Calculated properties

With r2SCAN+SOC, we obtain for Ag3PO4 (P-43n) (remark: The undoped crystal's own electrons and holes change the coefficient by 10 μV/K or more up to 10¹⁸ per cm³ at 600 K and up to 10²⁰ at 900 K, and the second set's often at heavier doping and lower temperature too. Those values, of which some even have their sign reversed, hang on the gap, and on giving electrons and holes the same relaxation time. r2SCAN usually makes a gap too narrow. HSE06 gives these bands a gap of 1.76 eV) a thermopower of the undoped material at 300 K assuming DOS-proportional scattering of -967 μV/K, a thermopower of the undoped material at 600 K assuming DOS-proportional scattering of -491 μV/K and a thermopower of the undoped material at 900 K assuming DOS-proportional scattering of -330 μV/K.
Calculations on Ba3PaZr2O9 (P-3m1) with r²SCAN yield an absolute value of the spin moment μS at the Pa site (SOC included) of 0.62 μ_B and a net μ_spin (SOC) of 0.90 μB per formula unit.
With r2SCAN+rVV10 with HSE06 band edges, we obtain for antisite In on the Ag sublattice (In_Ag) in Ag2In2SeS3 (C2) (in the growth that favours it most) (remark: further charges may be stable) a formation energy for EF in the middle of the band gap of 0.68 eV.
Calculations on CdInAsS (R3m) (+0.75% uniaxial strain along [0001]) with PBEsol yield a mean atomic volume of 26.6 A^3/atom.